Simulation summary

1. BaCaRh6Ge4 (P6/mmm): optB88-vdW cell volume per atom 18.5 Å3/atom
2. Fr3Au4 (Cmcm): r2SCAN meta-GGA ΔEf -0.29 eV atom⁻¹
3. TbAg2Si2 (I4/mmm): r2SCAN meta-GGA (remark: metallic, and in good metals electrons carry most of the heat) K/G 1.79, longitudinal sound velocity 4.90 km s⁻¹, sound velocity vT (shear mode) 2.77 km s⁻¹, vm 3.08 km s⁻¹, θ_Debye 348 K, κL,min 0.84 W m-1 K-1
4. TiSnGeO6 (P-31c): r²SCAN shifted to the HSE06 gap n(E ⊥ c) at 589 nm 2.20, refractive index along the c axis at 589 nm 2.09
5. ε-FeO(OH) (Pmn2_1), at 300 K: r²SCAN+U κL ∥ a (within one 100 nm grain) 12 W m-1 K-1, b-axis lattice thermal conductivity of a single 100 nm grain 6.5 W m-1 K-1, lattice contribution to the thermal conductivity along c within one grain of size 100 nm 8.1 W m-1 K-1
6. Ti4PdN2 (Cmcm): r2SCAN meta-GGA ΔEf -1.33 eV atom⁻¹
7. CsHg2VCl8 (P-1): r²SCAN+rVV10 mean Bader charge on cesium atoms 0.89 e, mean Bader charge on mercury atoms 0.93 e, mean Bader charge on vanadium atoms 1.75 e, mean Bader charge on chlorine atoms -0.56 e
8. NaS2 (I-42d), substitutional P impurity at the S site, site 16e at 0.12 0.65 0.65: r²SCAN with HSE06 band edges E_ZPL (electron capture, initial charge 0) 1.46 eV, relaxation energy for electron capture in charge state 0 0.48 eV, average phonon energy for electron capture in charge state 0 41 meV, Huang–Rhys factor (lower bound) for electron capture in the 0 charge state 11.6, classical electron capture barrier for charge state 0 0.50 eV, free-to-bound emission peak (radiative electron capture, initial q = 0) 0.98 eV
9. Hf8C4N3 (C2/m), neutral O interstitial defect, 30-atom cell, from the pure elements: r2SCAN meta-GGA (remark: doubtful) formation energy E_f -5.16 eV
10. YbTc2O8 (P-3m1): r²SCAN+rVV10 small-sphere absorption in water over the 400–700 nm range 3.4 μm²/μm³, small-sphere absorption in water over the 700–1350 nm range 6.6 μm²/μm³
11. Y8P3NSe4 (R-3m): r2SCAN meta-GGA plasma energy 3.43 eV, rms Fermi velocity ⟨v_F²⟩^(1/2) 6.04 ×10⁵ m/s, ρ0λ product 26.6 ×10⁻¹⁶ Ω m², smallest principal plasma frequency 2.67 eV, plasma frequency along the direction where it is highest 3.75 eV, resistivity–mean free path product along the best axis 22.5 ×10⁻¹⁶ Ω m²
12. Rb3ReH8 (I-42m): r²SCAN shifted to the HSE06 gap n(E ⊥ c) at 589 nm 1.85, refractive index along the c axis at 589 nm 1.81